## Tl$_2$NiO$_4$ [Ima2]
HSE06 results
theoretical smallest direct gap: 0.99 eV
theoretical E$_{gap}$ with SO coupling: 0.84 eV

## CsNd$_2$CuSe$_3$S [Cmcm]
HSE06 results
remark: 4f levels left out
theoretical smallest direct gap: 1.64 eV
theoretical E$_{gap}$ with SO coupling: 1.54 eV